Calculations on holes in Sr2ScAlSe5 [Cmc21] with HSE06 + SOC yield a maximum power factor per unit relaxation time (PF/τ) at room temperature of 5.0 ×10¹⁰ W/(m K² s), a maximum power factor per unit relaxation time (PF/τ) at 600 K of 11 ×10¹⁰ W/(m K² s) and a maximum power factor per unit relaxation time (PF/τ) at 900 K of 17 ×10¹⁰ W/(m K² s).
Calculations on electrons in Sc6TeO12 [R-3] with r2SCAN + SOC yield a maximum power factor per unit relaxation time (PF/τ) at room temperature of 7.5 ×10¹⁰ W/(m K² s), a maximum power factor per unit relaxation time (PF/τ) at 600 K of 13 ×10¹⁰ W/(m K² s) and a maximum power factor per unit relaxation time (PF/τ) at 900 K of 12 ×10¹⁰ W/(m K² s).